Q: What does r2SCAN give for orthorhombic La3GaSi2 (Pnma, No. 62)?
A: The unit cell volume is 645.4 Å³, the number of atoms in the cell is 24 and the volume per atom is 26.89 Å³.

Task: estimate the r2SCAN result for alpha-Co.
Answer: conventional cell volume 21.28 Å³, number of atoms in the cell 2 and volume per atom 10.64 Å³

Task: estimate the PBEsol result for HfPdGe (P4/nmm).
Answer: volume of the conventional unit cell (Z = 2) 105.5 Å³

Task: estimate the PBEsol result for rhombohedral CsZr2V3O12 (R-3c, No. 167).
Answer: cell volume (hexagonal axes, 108 atoms) 1852 Å³

Q: What does HSE06 give for tetragonal Y3Cd2Ag (P4/mmm, No. 123)?
A: The cell volume V (Z = 1) is 154.1 Å³.

Q: What does r2SCAN give for tetragonal ordered Sn0.3Si0.7 (I-4m2, No. 119)?
A: The cell volume V (20 atoms) is 479.5 Å³.

Task: estimate the PBEsol result for trigonal Ga3PBiSb (P3m1, No. 156).
Answer: unit cell volume 159.7 Å³ and number of formula units Z 1

Q: What does r2SCAN give for CsRhTeO6 (P312)?
A: The unit cell volume (9 atoms) is 159.7 Å³.

Q: What does r2SCAN give for AgNiO2 (C2/m)?
A: The unit cell volume is 271.7 Å³ and the number of atoms in the cell is 24.

Q: What does PBEsol give for monoclinic AlB5N4P2 (Cm, No. 8)?
A: The cell volume V is 267.9 Å³ and the number of atoms in the cell is 24.

Task: estimate the PET-MAD-S 1.6+D3(BJ) (machine-learned potential) result for Cs2NaLuCl6 double perovskite.
Answer: volume of the conventional unit cell 1172 Å³ and number of atoms in the cell 40

Q: What does PBEsol give for W2CoPt (Pmm2)?
A: The unit cell volume (4 atoms) is 56.03 Å³ and the volume per atom is 14.01 Å³.

Task: estimate the r2SCAN+D4 result for rhombohedral SiPH6Br (R3, No. 146).
Answer: volume of the unit cell (hexagonal axes) 455.0 Å³ and number of atoms in the cell 27

Q: What does LDA give for rhombohedral PtRh (R-3m, No. 166)?
A: The volume of the conventional unit cell (hexagonal axes) is 84.04 Å³, the number of formula units Z is 3 and the volume per atom is 14.01 Å³.

Q: What does r2SCAN give for Zr2NiPd (Pmc21)?
A: The volume of the conventional unit cell is 142.7 Å³ and the number of formula units Z is 2.

Task: estimate the r2SCAN result for In3Se (R-3m).
Answer: cell volume (hexagonal axes, Z = 3) 320.6 Å³ and volume per atom 26.71 Å³

Q: What does MACE-MPA-0 (machine-learned potential) give for trigonal Ag2AuSn (P3m1, No. 156)?
A: The unit cell volume (Z = 1) is 81.34 Å³.

Q: What does r2SCAN+U give for monoclinic Y2NiGeO6 (P2_1/c, No. 14)?
A: The unit cell volume is 218.8 Å³ and the number of atoms in the cell is 20.

Task: estimate the r2SCAN+rVV10 result for trigonal SrPb2(BO3)2 (P-3, No. 147).
Answer: unit cell volume (Z = 1) 185.8 Å³

Q: What does r2SCAN give for tetragonal ZnScO2 (P-4m2, No. 115)?
A: The volume of the unit cell (80 atoms) is 1000 Å³.

Task: estimate the r2SCAN result for SrMgPtGa2 (Imm2).
Answer: unit cell volume 213.6 Å³ and number of atoms in the cell 10

Q: What does r2SCAN+rVV10 give for Zn8SeS7 (Pmn21)?
A: The volume of the conventional unit cell is 631.4 Å³, the number of atoms in the cell is 32 and the volume per atom is 19.73 Å³.

Task: estimate the PBEsol result for rhombohedral Li12TaBi3O16 (R3m, No. 160).
Answer: volume of the conventional unit cell (hexagonal axes, 96 atoms) 959.6 Å³ and volume per atom 9.996 Å³

Task: estimate the EAM (force field) result for TiCoCuAl (Pmmm) (remark: doubtful: it relaxed to a cell whose proportions differ from the given one's by over 8%).
Answer: unit cell volume (4 atoms) 57.25 Å³